Computed values

We ran DFT-HSE06 on ZnMnHg2S2Se2 in Cm (remark: not the ground state) and found that its avg. distance from Zn to its 4 NNs is 2.445 Å and its avg. distance from Mn to its 4 NNs is 2.498 Å.